DFT results

According to DFT (r2SCAN), LaYPd (P21/c) has an elastic stiffness constant C11 of 67.7 GPa, an elastic stiffness constant C12 of 40.9 GPa, an elastic stiffness constant C13 of 38.7 GPa, an elastic stiffness constant C22 of 64.3 GPa, an elastic stiffness constant C23 of 40.4 GPa and an elastic stiffness constant C33 of 73.2 GPa.

At the DFT (r2SCAN) level, LaNiSn2 (Cmcm) shows an elastic stiffness constant C44 of 48.0 GPa, an elastic stiffness constant C55 of 44.7 GPa and an elastic stiffness constant C66 of 34.6 GPa.

At the DFT (r2SCAN) level, SrAg2O3 (Pmmn) shows an elastic stiffness constant C44 of 19.1 GPa, an elastic stiffness constant C55 of 17.5 GPa and an elastic stiffness constant C66 of 36.2 GPa.

At the DFT (r2SCAN) level, MnPd6Au2 (C2/m) shows an elastic stiffness constant C11 of 241 GPa, an elastic stiffness constant C12 of 150 GPa, an elastic stiffness constant C13 of 115 GPa, an elastic stiffness constant C22 of 206 GPa, an elastic stiffness constant C23 of 146 GPa and an elastic stiffness constant C33 of 249 GPa.

At the DFT (r2SCAN) level, Ca2Pd2Si (Immm) shows an elastic stiffness constant C11 of 155 GPa, an elastic stiffness constant C12 of 67.0 GPa, an elastic stiffness constant C13 of 45.1 GPa, an elastic stiffness constant C22 of 152 GPa, an elastic stiffness constant C23 of 29.4 GPa and an elastic stiffness constant C33 of 111 GPa.

At the DFT (r2SCAN) level, calcium tellurate (P21/c) shows an elastic stiffness constant C44 of 122 GPa, an elastic stiffness constant C55 of 61.3 GPa, an elastic stiffness constant C66 of 115 GPa, an elastic stiffness constant C15 of 51.8 GPa, an elastic stiffness constant C25 of -12.9 GPa and an elastic stiffness constant C35 of 22.8 GPa.

At the r2SCAN+rVV10 level, BaLaTe4 (C2/m) shows an elastic stiffness constant C44 of 20.8 GPa, an elastic stiffness constant C55 of 24.4 GPa, an elastic stiffness constant C66 of 12.6 GPa, an elastic stiffness constant C15 of 4.7 GPa, an elastic stiffness constant C25 of -5.8 GPa and an elastic stiffness constant C35 of 4.2 GPa.

At the DFT (r2SCAN) level, YScHg (P21/m) shows an elastic stiffness constant C44 of 47.0 GPa, an elastic stiffness constant C55 of 24.1 GPa, an elastic stiffness constant C66 of 48.8 GPa, an elastic stiffness constant C15 of -4.2 GPa, an elastic stiffness constant C25 of 4.1 GPa and an elastic stiffness constant C35 of -5.8 GPa.

According to r2SCAN+rVV10, ordered CdTe0.5S0.5 (P3m1) has an elastic stiffness constant C11 of 69.7 GPa, an elastic stiffness constant C12 of 41.7 GPa, an elastic stiffness constant C13 of 36.0 GPa, an elastic stiffness constant C33 of 82.1 GPa, an elastic stiffness constant C44 of 11.2 GPa and an elastic stiffness constant C14 of -2.0 GPa.

At the r2SCAN+U level, CaFe4O6 (Cmcm) shows an elastic stiffness constant C11 of 296 GPa, an elastic stiffness constant C12 of 119 GPa, an elastic stiffness constant C13 of 117 GPa, an elastic stiffness constant C22 of 244 GPa, an elastic stiffness constant C23 of 117 GPa and an elastic stiffness constant C33 of 276 GPa.

According to r2SCAN+rVV10 and r2SCAN, Ba2YInS5 (Cmc21) has an elastic stiffness constant C11 of 103 GPa, an elastic stiffness constant C12 of 26.5 GPa, an elastic stiffness constant C13 of 35.5 GPa, an elastic stiffness constant C22 of 55.0 GPa, an elastic stiffness constant C23 of 31.8 GPa and an elastic stiffness constant C33 of 68.9 GPa.

At the DFT (r2SCAN) level, Eu5Pt2 (C2/c) shows an elastic stiffness constant C46 of -0.8 GPa.

According to DFT (r2SCAN), Sc5Bi3 (Pnma) has an elastic stiffness constant C44 of 32.7 GPa, an elastic stiffness constant C55 of 36.6 GPa and an elastic stiffness constant C66 of 38.1 GPa.

At the r2SCAN+U level, FeSn(BO3)2 (P-1) shows an elastic stiffness constant C45 of 12.7 GPa, an elastic stiffness constant C46 of -18.0 GPa and an elastic stiffness constant C56 of -2.3 GPa.

According to r2SCAN+rVV10, Ag3NbTe2Se2 (Cmm2) has an elastic stiffness constant C44 of 7.7 GPa, an elastic stiffness constant C55 of 6.3 GPa and an elastic stiffness constant C66 of 18.0 GPa.

According to DFT (r2SCAN), HfZrFeRu (F-43m) has an elastic stiffness constant C11 of 304 GPa, an elastic stiffness constant C12 of 105 GPa and an elastic stiffness constant C44 of 64.3 GPa.

According to DFT (r2SCAN), TiMoRh6 (P4/mmm) has an elastic stiffness constant C11 of 519 GPa, an elastic stiffness constant C12 of 112 GPa, an elastic stiffness constant C13 of 193 GPa, an elastic stiffness constant C33 of 442 GPa, an elastic stiffness constant C44 of 202 GPa and an elastic stiffness constant C66 of 116 GPa.

According to r2SCAN+rVV10, YVSeS3 (P-1) has an elastic stiffness constant C45 of 0.9 GPa, an elastic stiffness constant C46 of -2.1 GPa and an elastic stiffness constant C56 of 0.7 GPa.

According to r2SCAN+rVV10, RbHS3 (P21) has an elastic stiffness constant C46 of 1.8 GPa.

At the DFT (r2SCAN) level, LaPdAu4 (P-6m2) shows an elastic stiffness constant C11 of 180 GPa, an elastic stiffness constant C12 of 106 GPa, an elastic stiffness constant C13 of 92.3 GPa, an elastic stiffness constant C33 of 200 GPa and an elastic stiffness constant C44 of 22.9 GPa.

According to r2SCAN+rVV10, TaNi2Se2S (P21/m) has an elastic stiffness constant C11 of 42.4 GPa, an elastic stiffness constant C12 of 30.3 GPa, an elastic stiffness constant C13 of 33.3 GPa, an elastic stiffness constant C22 of 135 GPa, an elastic stiffness constant C23 of 45.0 GPa and an elastic stiffness constant C33 of 116 GPa.

At the r2SCAN+rVV10 level, La6Sb3P2Te (C2/m) shows an elastic stiffness constant C44 of 64.9 GPa, an elastic stiffness constant C55 of 30.8 GPa, an elastic stiffness constant C66 of 27.6 GPa, an elastic stiffness constant C15 of 17.7 GPa, an elastic stiffness constant C25 of -9.2 GPa and an elastic stiffness constant C35 of -7.5 GPa.

At the DFT (r2SCAN) level, Pd4Au3Zn (I4/mmm) shows an elastic stiffness constant C11 of 196 GPa, an elastic stiffness constant C12 of 121 GPa, an elastic stiffness constant C13 of 167 GPa, an elastic stiffness constant C33 of 181 GPa, an elastic stiffness constant C44 of 75.5 GPa and an elastic stiffness constant C66 of 27.8 GPa.

At the DFT (r2SCAN) level, Zn7(SO4)2(OH)10 (P-1) shows an elastic stiffness constant C24 of 12.3 GPa, an elastic stiffness constant C25 of 5.1 GPa, an elastic stiffness constant C26 of 8.2 GPa, an elastic stiffness constant C34 of -8.2 GPa, an elastic stiffness constant C35 of 8.2 GPa and an elastic stiffness constant C36 of 3.8 GPa.

At the r2SCAN+rVV10 level, GeSiSe3 (C2/m) shows an elastic stiffness constant C46 of -7.1 GPa.

At the DFT (r2SCAN) level, Y4Ga12Sn (Im-3m) shows an elastic stiffness constant C11 of 95.5 GPa, an elastic stiffness constant C12 of 62.8 GPa and an elastic stiffness constant C44 of 27.9 GPa.

At the r2SCAN+rVV10 level, La6SbAs3Te2 (C2/m) shows an elastic stiffness constant C44 of 67.6 GPa, an elastic stiffness constant C55 of 31.5 GPa, an elastic stiffness constant C66 of 26.8 GPa, an elastic stiffness constant C15 of 19.0 GPa, an elastic stiffness constant C25 of -10.8 GPa and an elastic stiffness constant C35 of -8.6 GPa.

According to DFT (r2SCAN), CaLa2PdIn3Ge2 (Amm2) has an elastic stiffness constant C11 of 127 GPa, an elastic stiffness constant C12 of 46.3 GPa, an elastic stiffness constant C13 of 42.2 GPa, an elastic stiffness constant C22 of 104 GPa, an elastic stiffness constant C23 of 46.8 GPa and an elastic stiffness constant C33 of 104 GPa.

According to DFT (r2SCAN), CoGeSe (P21) has an elastic stiffness constant C46 of -21.6 GPa.

According to DFT (r2SCAN), Ca3Mg2In3 (Immm) has an elastic stiffness constant C44 of 36.0 GPa, an elastic stiffness constant C55 of 36.7 GPa and an elastic stiffness constant C66 of 25.9 GPa.

At the DFT (r2SCAN) level, Ca3SnH2 (Cmcm) shows an elastic stiffness constant C11 of 60.5 GPa, an elastic stiffness constant C12 of 20.5 GPa, an elastic stiffness constant C13 of 27.3 GPa, an elastic stiffness constant C22 of 59.8 GPa, an elastic stiffness constant C23 of 25.7 GPa and an elastic stiffness constant C33 of 86.4 GPa.

At the DFT (r2SCAN) level, ZnIn2GeN4 (I-42m) shows an elastic stiffness constant C11 of 214 GPa, an elastic stiffness constant C12 of 125 GPa, an elastic stiffness constant C13 of 132 GPa, an elastic stiffness constant C33 of 215 GPa, an elastic stiffness constant C44 of 104 GPa and an elastic stiffness constant C66 of 101 GPa.